DFT results

Q: What does PET-OMat-S (machine-learned potential) give for rock-salt cadmium telluride?
A: The volume of the conventional unit cell is 230.9 Å³, the number of atoms in the cell is 8 and the volume per atom is 28.87 Å³.

Q: What does MACE-MPA-0+D3(BJ) (machine-learned potential) give for HfTiS4 (P2/m)?
A: The unit cell volume is 121.5 Å³ and the number of formula units Z is 1.